{"formula": "In₆Te₂Se₃S", "sg": "P3m1", "xc": "rev-vdW-DF2", "remark": "doubtful: the gap is so narrow that the bands may be crossed or inverted", "calculated band gap [eV]": 0.11}
{"formula": "Na₂Np₂O₇", "sg": "C2/m", "xc": "r²SCAN+U", "energy above hull [meV/atom]": 0.0, "density [g/cm³]": 6.71}
{"formula": "InAlP₂ (110)–ZrIr₃ interface", "xc": "r²SCAN", "interface energy [J/m²]": -0.02}
{"formula": "Sr2AlGaSn2H2", "sg": "P3m1", "xc": "DSH", "calculated band gap [eV]": 0.83}
{"formula": "monoclinic TaTe₂", "sg": "C2/m", "case": "substitutional Sn impurity at the Te site (SnTe) (site 1 of 3), 8.33% Sn", "xc": "v2-sregTM", "density of states within about 0.4 eV of the Fermi level [states/eV per atom]": 0.505}
{"formula": "In2SiF6", "sg": "Fm-3m", "xc": "r²SCAN", "energy above hull [meV/atom]": 23, "cohesive energy [eV/atom]": 4.37, "density [g/cm³]": 4.11}
{"formula": "La3CuSnSe7", "sg": "P63", "case": "La on Sn's site", "xc": "r²SCAN+rVV10 with HSE06 band edges", "transition level above valence band (0/-1) [eV]": 0.05, "transition level below conduction band (0/-1) [eV]": 2.13}
{"formula": "PtIrGe₂", "sg": "Pmc2₁", "xc": "GGA-PBEsol", "lowest optical phonon at the zone centre (negative if imaginary) [cm⁻¹]": 70.17, "electron-phonon coupling constant λ": 0.227, "electrons' mean free path at 300 K [nm]": 12.90}
{"formula": "La7Zr5Os3O28", "sg": "R-3m", "xc": "r²SCAN", "volume [Å³ per atom]": 14.1}
{"formula": "KPb₂CeBr₈", "sg": "P2/m", "xc": "r²SCAN+U", "magnetic moment [μB per atom]": 0.08}
{"formula": "NbW₆Mo", "sg": "P4/mmm", "xc": "PBEsol + SOC", "plasma energy (a) [eV]": 6.3, "plasma energy (c) [eV]": 6.2}
{"formula": "Co₄Rh₅Be₃", "sg": "P4/mmm", "xc": "r²SCAN", "formation energy [eV per atom]": -0.31}
{"formula": "BaSnO3", "sg": "Pnma", "xc": "r²SCAN", "elastic constant (C44) [GPa]": 49.7, "elastic constant (C55) [GPa]": 15.0, "elastic constant (C66) [GPa]": 14.2}
{"formula": "KSr₂LaSe₄", "sg": "P2/m", "xc": "r²SCAN+rVV10", "energy above hull [meV/atom]": 50, "cohesive energy [eV/atom]": 4.67, "density [g/cm³]": 4.54}
{"formula": "NaGdGeO₄", "sg": "Pnma", "xc": "r²SCAN", "rms displacement at 298 K (Ge, a) [Å]": 0.070, "rms displacement at 298 K (Ge, b) [Å]": 0.077, "rms displacement at 298 K (Ge, c) [Å]": 0.070, "rms displacement at 298 K (O, a) [Å]": 0.092, "rms displacement at 298 K (O, b) [Å]": 0.096, "rms displacement at 298 K (O, c) [Å]": 0.089}
{"formula": "Rb3ZnNi2F9", "sg": "P-3m1", "xc": "r²SCAN+U", "shear modulus [GPa]": 44.9, "Young's modulus [GPa]": 115, "Poisson ratio": 0.28, "density [g/cm³]": 4.95, "hydrostatic bulk modulus [GPa]": 84.9, "universal anisotropy index": 0.00}
{"formula": "Mg₃TeSe₂", "sg": "Cc", "case": "substitutional N impurity at the Te site (NTe)", "xc": "r²SCAN+rVV10 with HSE06 band edges", "remark": "further charges may be stable", "emission width at 300 K (electron capture at charge 0) [eV]": 0.40}
{"formula": "cubanite (CuFe₂S₃)", "xc": "r²SCAN+D4", "formation energy [eV per atom]": -0.58}
{"formula": "LiLa₂FeO₆", "sg": "R3̄", "case": "substitutional Se impurity at the Fe site (SeFe), 1 in 4", "xc": "r²SCAN", "remark": "not the ground state", "calculated widest gap near the Fermi level [eV]": 1.412, "calculated gap between filled and empty levels [eV]": 0.000}
{"formula": "V₄GaC₂", "sg": "Cmcm", "case": "substitutional Cd impurity at the Ga site (Cd_Ga), 1 in 6", "xc": "r²SCAN", "density of states within about 0.4 eV of the Fermi level [states/eV per atom]": 0.605}
{"formula": "LaGe₂TaO₈", "sg": "I4̄", "xc": "r²SCAN", "lowest optical phonon at the zone centre (negative if imaginary) [cm⁻¹]": 75.59, "mean lattice thermal conductivity at 300 K [W/(m K)]": 2.782, "lattice thermal conductivity across the c axis at 300 K [W/(m K)]": 3.259, "mean lattice thermal conductivity at 300 K with a single isotope of each element [W/(m K)]": 2.787}
{"formula": "Ga₄NP₃", "sg": "P3m1", "case": "+1% uniaxial strain along [1-100]", "xc": "EV93", "reflectance at 589 nm [%]": 27.97, "refractive index at 589 nm": 3.231, "extinction coefficient at 589 nm": 0.205, "refractive index at 193 nm": 1.810, "extinction coefficient at 193 nm": 2.783}
{"formula": "Rh₂FeIn", "sg": "Fm3̄m", "xc": "r²SCAN", "volume [Å³ per atom]": 14.9}
{"formula": "Ba₂Au₃AlSn₄", "sg": "P4̄m2", "xc": "r²SCAN", "formation energy [eV per atom]": -0.60}